Computed values

At the SevenNet-l3i5 (machine-learned potential) level, CaMn2P2 [P-3m1, no. 164] shows a cell volume V of 84.51 Å³ and a number of formula units Z of 1. According to DFT (PBEsol), SnSi4 [Imm2, no. 44] has a volume of the conventional unit cell (20 atoms) of 450.0 Å³ and a volume per atom of 22.50 Å³. At the DFT (r2SCAN) level, YHf3N4 [Cmmm] shows a volume of the unit cell (Z = 2) of 195.2 Å³. At the DFT (r2SCAN) level, manganese aluminum germanide [I4/mmm, no. 139] shows a cell volume (Z = 4) of 188.8 Å³. According to PBE0, W10O29 [P2/m, no. 10] has a unit cell volume (78 atoms) of 1068 Å³ and a volume per atom of 13.69 Å³. At the AM05 level, hcp rhenium [P6_3/mmc, no. 194] shows a volume of the conventional unit cell of 28.90 Å³, a number of atoms in the cell of 2 and a volume per atom of 14.45 Å³. At the DFT (r2SCAN) level, Si6BAs [R3m, no. 160] shows a conventional cell volume (hexagonal axes) of 440.4 Å³, a number of atoms in the cell of 24 and a volume per atom of 18.35 Å³. According to DFT (r2SCAN), BaP4O11 [P21/c] has a unit cell volume of 1135 Å³, a number of formula units Z of 4 and a volume per atom of 17.73 Å³. At the DFT (PBEsol) level, MnPt2Ni9 [P-3m1, no. 164] shows a unit-cell volume (Z = 1) of 137.0 Å³. At the hybrid DFT (HSE06) level, Cu2ZnSnTe3Se [P1] shows a cell volume (Z = 1) of 220.5 Å³. According to PBE+D3, soda niter (sodium nitrate) has a unit cell volume (hexagonal axes) of 373.1 Å³ and a number of formula units Z of 6. At the DFT (r2SCAN) level, PtAgAu14 [Amm2, no. 38] shows a unit cell volume of 555.8 Å³ and a number of formula units Z of 2. At the HSE06+D3 level, COSe [R3m] shows a cell volume (hexagonal axes, 9 atoms) of 230.7 Å³. At the DFT (r2SCAN) level, BaSrPb2O6 [Pmc2_1, no. 26] shows a volume of the conventional unit cell of 306.2 Å³ and a number of formula units Z of 2. At the SevenNet-l3i5 (machine-learned potential) level, TiIrGe [P-6m2, no. 187] shows a unit-cell volume (Z = 1) of 46.46 Å³. At the DFT (r2SCAN) level, VPd2Pt [P2_1/m, no. 11] shows a cell volume V of 118.0 Å³ and a number of formula units Z of 2. At the MACE-MPA-0 (machine-learned potential) level, NbRhCoAl [P4mm, no. 99] shows a unit cell volume of 55.99 Å³ and a number of atoms in the cell of 4. According to hybrid DFT (HSE06), PtAuNiGa [P4/nmm, no. 129] has a unit cell volume (Z = 2) of 114.4 Å³. At the DFT-LDA level, BaScCuTe3 [Cmcm, no. 63] shows a volume of the conventional unit cell (24 atoms) of 651.6 Å³. At the PBE+D3(BJ) level, Sb2AsClBr2 [Pmn2_1, no. 31] shows a volume of the unit cell (12 atoms) of 331.3 Å³. At the DFT (r2SCAN) level, Mn5Al [P-3m1, no. 164] shows a unit cell volume (Z = 1) of 86.88 Å³ and a volume per atom of 14.48 Å³. According to SCAN+rVV10, Pd3TeS5 [Cm, no. 8] has a unit cell volume of 340.2 Å³, a number of atoms in the cell of 18 and a volume per atom of 18.90 Å³. At the rVV10 level, C15 NbCo2 shows a cell volume V of 310.3 Å³, a number of atoms in the cell of 24 and a volume per atom of 12.93 Å³. According to DFT (PBEsol), HfZrNiSi3 [Amm2] has a unit-cell volume of 190.0 Å³ and a number of atoms in the cell of 12. According to DFT (PBEsol), L12 TiRh3 has a volume of the conventional unit cell (Z = 1) of 54.86 Å³ and a volume per atom of 13.71 Å³. According to DFT (PBEsol), CoCuInBi [Pmn21] has a unit-cell volume of 139.0 Å³, a number of formula units Z of 2 and a volume per atom of 17.38 Å³. According to DFT (r2SCAN), Sc4Ge3 [I-43d, no. 220] has a conventional cell volume (Z = 4) of 562.8 Å³ and a volume per atom of 20.10 Å³. At the MACE-MPA-0+D3(BJ) (machine-learned potential) level, BaSrBi4O8 [Cm, no. 8] shows a volume of the conventional unit cell of 534.2 Å³ and a number of formula units Z of 2. According to DFT (r2SCAN), MoPt [P-6m2, no. 187] has a cell volume of 30.56 Å³ and a number of formula units Z of 1. At the vdW-DF-C09 level, ScHCl [R-3m, no. 166] shows a volume of the unit cell (hexagonal axes) of 269.0 Å³ and a number of formula units Z of 6. At the rev-vdW-DF2 level, arsine [R3, no. 146] shows a unit-cell volume (hexagonal axes) of 202.6 Å³ and a number of atoms in the cell of 12. At the r2SCAN+rVV10 level, Ga3GeAs4 [I-42m] shows a cell volume V (16 atoms) of 373.1 Å³ and a volume per atom of 23.32 Å³.